DFT results

* AgInSe2 [R3m, #160]: vdW-DF-C09 density of states within about 0.2 eV of the Fermi level 0.190 states/eV per atom, mean Fermi velocity 2.684 10⁵ m/s